Simulation summary

Mo2CoB2 (space group Immm), (100) surface, 11.0 Å film by r²SCAN+rVV10 -> theoretical band gap 0.00 eV
AgTeO4 (space group P-1) by HSE -> theoretical band gap 1.76 eV
YWN3 (space group Ama2, no. 40), (100) surface plane, 7.5 Å thick by HSEsol -> theoretical band gap 3.05 eV
LiCmTe2 (space group R-3m) by HSE -> theoretical band gap 1.55 eV
trigonal LiNbO3, +0.5% isotropic strain within the (11-20) plane by HSE -> theoretical band gap 5.11 eV; vs experiment: unstrained LiNbO3 (trigonal, R3c): band gap = 4.2 eV (single crystal)
BaPtWO6 (space group P312, no. 149) by HSE -> theoretical band gap 3.28 eV
UTe2I2 (space group C2/m, no. 12) by HSE -> theoretical band gap 1.51 eV
Sr2Bi2S5 (space group P-3m1, no. 164) by DD-r²SCANH with spin-orbit coupling -> theoretical band gap 1.66 eV
Y2Se3 (space group C2/m, no. 12), +1.5% isotropic strain within the (001) plane by EV93 -> theoretical band gap 1.59 eV
cubic BAs, sheared by +5.4% between the [110] and [001] axes by M05-2X -> theoretical band gap 3.58 eV; vs experiment: unstrained BAs (zincblende, F-43m): band gap = 1.82 eV
C6H13NO4 (space group P2/c) by r²SCAN+rVV10 -> theoretical band gap 4.15 eV
C20H20F6O4PS12 (space group P-1), at 3 GPa by HSE06+D3(BJ) -> theoretical band gap 0.00 eV